{"formula": "Cs2Zn3S4", "sg": "P42/mcm", "xc": "DFT-HSE06", "total magnetic moment per atom [μB per atom]": 0.00}